Simulation summary

Hf3Pd4Bi2Sb2 (space group Fmm2, no. 42), Sc_Hf center (site 2 of 2), sublattice concentration 1/9
functional: GAM
remark: doubtful: it includes the strain energy of another functional's geometry
ΔE_sub: -0.82 eV

Li4MnTiO6 (space group C2)
functional: r2SCAN+U
effective mass of electrons in the [101] direction: 2.4 m_e
effective electron mass in the b direction: 5.3 m_e
effective mass of electrons in the [10−1] direction: 9.8 m_e

trigonal SiO2(10-10) on Zn2PN3(100)
functional: r2SCAN+rVV10
closest atomic contact across the interface: 1.76 Å

InGa2TiBr6 (space group P-1)
functional: r2SCAN+U+rVV10
energy above the ground-state hull: 91 meV per atom
mass density: 4.68 g/cc

GaRhF6 (space group R-3, no. 148), at 600 kelvin
functional: r2SCAN
lattice thermal conductivity along the a axis within a single 100 nm grain: 5.4 W/m-K
single-grain lattice thermal conductivity κ_l (b axis, 100 nm grain): 5.4 W/m-K
lattice thermal conductivity along the c axis within a single 100 nm grain: 7.7 W/m-K

NdYbS3 (space group Cmcm, no. 63), at 300 kelvin
functional: r2SCAN
lattice thermal conductivity along the a axis within a single 100 nm grain: 3.0 W/m-K
single-grain lattice thermal conductivity κ_l (b axis, 100 nm grain): 1.2 W/m-K
lattice thermal conductivity along the c axis within a single 100 nm grain: 1.4 W/m-K

monoclinic HfO2 (space group P21/c), Al on Hf's site next to Al on Hf's site
functional: HSE06
(0/−2) transition level above the valence band: 1.77 eV
(0/−2) transition level below the conduction band: 3.91 eV

ScMg2Zn3 (space group P4/mmm, no. 123)
functional: r2SCAN
J_s: 0.040 T
spin polarization at E_F: 19 %

BaCoO2 (space group Cmme, no. 67), +1.5% biaxial (010) strain at constant perpendicular cell length
functional: r2SCAN
maximum local spin moment: 2.508 Bohr magnetons

Fe2RhIr3 (space group Cmcm, no. 63)
functional: r2SCAN
volume per atom: 13.6 Å3/atom

Ba2TlO3Br (space group P4/nmm)
functional: PBEsol
lowest zone-centre optic mode frequency (negative when imaginary): -60.80 1/cm

Ag2GaAlO4 (space group P-3m1)
functional: r2SCAN
frequency of the most intense Raman mode: 688 1/cm
Raman peak area percent (strongest line): 66
absolute Raman efficiency of the dominant peak: 270 ×10⁻⁹ per cm per sr
Raman scattering efficiency integrated over the whole spectrum: 400 ×10⁻⁹ per cm per sr
average electronic dielectric constant: 5.44

Rb2Ni2PtSe4 (space group Fmmm, no. 69)
functional: r2SCAN+rVV10 shifted to the HSE06 gap
n_∞: 2.64
clamped-ion dielectric permittivity ε(∞): 6.98
refractive index at 589 nm: 3.26
birefringence in the long-wavelength limit: 0.102
refractive-index anisotropy at 589 nm: 0.591
optical absorption edge at 1 μm⁻¹ (direct transitions only): 2.02 eV

Bi12GeO20 (space group I23, no. 197)
functional: r2SCAN
clamped-ion dielectric permittivity ε(∞): 5.68

Sr7TeI12 (space group R-3, no. 148)
functional: r2SCAN+rVV10
volume per atom: 46.3 Å3/atom

LaPd2PtSi (space group P4mm)
functional: r2SCAN
mean Bader charge on lanthanum atoms: 1.70 e
mean Bader charge on palladium atoms: -0.63 e
mean Bader charge on platinum atoms: -1.34 e
mean Bader charge on silicon atoms: 0.91 e

Cu2MnSnTe2S2 (space group C2, no. 5)
functional: r2SCAN
electron effective mass: 0.19 m_e

Sc4Fe2In5 (space group P2/m, no. 10)
functional: r2SCAN
volume per atom: 20.8 Å3/atom

Sr2AgAu3 (space group Cm, no. 8)
functional: r2SCAN
ΔH_f: -0.69 eV per atom

MoIr2Zn2 (space group Cmmm, no. 65)
functional: r2SCAN
magnitude of the Zn quadrupole coupling constant: 3.76 MHz
highest nuclear quadrupole resonance frequency of zinc: 1.09 MHz

Zr5IrZn4 (space group P4/mmm, no. 123)
functional: r2SCAN
450 nm reflectance: 52 %
550 nm reflectance: 58 %
633 nm reflectance: 57 %
650 nm reflectance: 57 %

perovskite-type PrRh3B
functional: r2SCAN
remark: 4f moments left out
logarithmic volume derivative of the magnetic moment: 4.80
K: 181 GPa

LaGeS3 (space group P2_1/c, no. 14)
functional: r2SCAN
second-order elastic constant C44: 30.2 GPa
second-order elastic constant C55: 25.6 GPa
second-order elastic constant C66: 27.9 GPa
second-order elastic constant C15: -0.4 GPa
second-order elastic constant C25: -0.8 GPa
second-order elastic constant C35: 4.3 GPa

Na2CeThTe4 (space group P2/m, no. 10)
functional: r2SCAN+rVV10
net magnetic moment μ: 0.18 Bohr magnetons per atom